Computed values

Ba2PdIn3 (Cm) was studied in DFT-r2SCAN, where its E_f equals -0.63 eV/atom.